First-principles data

- ScFeSi [Pnma]: DFT-r2SCAN energy by which the lowest altermagnetic ordering is favored over its best non-AM competitor -1.1 meV per magnetic atom